{"formula": "2H-tungsten(IV) selenide", "case": "Re substitutional on W", "xc": "r2SCAN+rVV10 with HSE06 band edges", "E_ZPL (hole capture, initial charge 0) [eV]": 1.07, "Franck–Condon shift for hole capture at charge 0 [eV]": 0.23, "⟨ħω⟩ (h⁺ capture, initial q = 0) [meV]": 16, "lower-bound estimate of the Huang–Rhys parameter S for hole trapping in charge state 0": 14.1, "classical nonradiative hole-trapping barrier (defect charge 0 before capture) [eV]": 0.77, "vertical emission energy for radiative hole capture by the 0 state [eV]": 0.84}
{"formula": "BaSnF6 (barium hexafluorostannate)", "sg": "R-3, no. 148", "case": "native F interstitial", "xc": "r2SCAN with HSE06 band edges", "zero-phonon transition energy for electron capture by the q = 0 defect [eV]": 4.95, "relaxation energy for electron capture in charge state 0 [eV]": 2.51, "emission maximum assuming radiative electron capture by a center of charge 0 [eV]": 2.44, "emission linewidth at 300 K for electron capture by the 0 charge state [eV]": 0.95}
{"formula": "K3AlAs2", "sg": "P-1, no. 2", "case": "As vacancy, Wyckoff site 2i, x = 0.13, y = 0.91, z = 0.54", "xc": "r2SCAN+rVV10 with HSE06 band edges", "remark": "further charges may be stable", "zero-phonon transition energy for electron capture by the q = +2 defect [eV]": 0.59, "relaxation energy for electron capture in charge state +2 [eV]": 0.44, "mean phonon energy of the q → q − 1 electron-capture transition with q = +2 [meV]": 14, "lower bound on the Huang–Rhys factor S for electron capture in charge state +2": 31.0, "classical barrier for electron capture by multiphonon emission at a center of charge +2 [eV]": 0.01}
{"formula": "ordered Hf0.5Ti0.5O2", "sg": "I-4m2, no. 119", "case": "O vacancy, on the 4e position, fractional coordinates 0, 0, 0.21", "xc": "r2SCAN with HSE06 band edges", "remark": "further charges may be stable; By its imaginary polar vibration the perfect crystal would distort at 0 K, and these numbers are for the undistorted form", "E_ZPL (hole capture, initial charge +1) [eV]": 3.48, "Franck–Condon shift for hole capture at charge +1 [eV]": 0.95, "⟨ħω⟩ (h⁺ capture, initial q = +1) [meV]": 75, "lower-bound estimate of the Huang–Rhys parameter S for hole trapping in charge state +1": 12.7, "classical nonradiative hole-trapping barrier (defect charge +1 before capture) [eV]": 1.68, "vertical emission energy for radiative hole capture by the +1 state [eV]": 2.53}
{"formula": "α-molybdic anhydride", "sg": "Pnma, no. 62", "case": "native Mo interstitial", "xc": "r2SCAN+rVV10 with HSE06 band edges", "remark": "further charges may be stable", "zero-phonon transition energy for electron capture by the q = +5 defect [eV]": 1.67, "relaxation energy for electron capture in charge state +5 [eV]": 0.15, "mean phonon energy of the q → q − 1 electron-capture transition with q = +5 [meV]": 67, "lower bound on the Huang–Rhys factor S for electron capture in charge state +5": 2.2, "classical barrier for electron capture by multiphonon emission at a center of charge +5 [eV]": 3.85, "emission maximum assuming radiative electron capture by a center of charge +5 [eV]": 1.52}
{"formula": "ferroelectric lithium metatantalate", "sg": "R3c, no. 161", "case": "C substitutional on O", "xc": "r2SCAN with HSE06 band edges", "remark": "further charges may be stable", "E_ZPL (hole capture, initial charge -2) [eV]": 3.39}
{"formula": "K2LiGaF6", "sg": "Fm-3m", "case": "Mg on Ga's site", "xc": "r2SCAN with HSE06 band edges", "remark": "further charges may be stable", "zero-phonon transition energy for electron capture by the q = 0 defect [eV]": 6.07, "relaxation energy for electron capture in charge state 0 [eV]": 2.78, "mean phonon energy of the q → q − 1 electron-capture transition with q = 0 [meV]": 52, "lower bound on the Huang–Rhys factor S for electron capture in charge state 0": 53.7, "classical barrier for electron capture by multiphonon emission at a center of charge 0 [eV]": 0.97, "emission maximum assuming radiative electron capture by a center of charge 0 [eV]": 3.29}
{"formula": "tungstenite (tungsten(IV) sulfide)", "sg": "P6_3/mmc, no. 194", "case": "Tm substitutional on W", "xc": "r2SCAN+rVV10 with HSE06 band edges", "remark": "further charges may be stable", "zero-phonon transition energy for electron capture by the q = 0 defect [eV]": 1.44, "relaxation energy for electron capture in charge state 0 [eV]": 0.01, "emission maximum assuming radiative electron capture by a center of charge 0 [eV]": 1.43, "emission linewidth at 300 K for electron capture by the 0 charge state [eV]": 0.07}